r²SCAN run on CsTl₂InF₆ (R-3m) finished: E above hull = 14 meV per atom, atomization energy per atom = 3.77 eV atom⁻¹, density = 5.50 g/cc, spin-orbit-corrected formation energy per atom = -2.484 eV atom⁻¹
HSE run on ordered Mg₀.₅Zn₀.₅SiP₂O₈ (C2/m) (remark: doubtful: it includes the strain energy of another functional's geometry) finished: E_f = -2.47 eV atom⁻¹
r2SCAN+rVV10 run on Cs2HgGeTe4 (I-42m) finished: dNN(Ge–Te) = 2.62 Å, dNN(Hg–Te) = 2.88 Å, shortest Cs–Cs distance = 3.71 Å
LAK run on Tl4Nb2S11 (P-1) finished: a = 8.128 Å, cell parameter along the b axis = 9.124 Å, c-axis lattice parameter = 13.686 Å, α = 71.92 °, unit cell parameter beta = 88.70 °, angle between the a and b axes = 85.74 °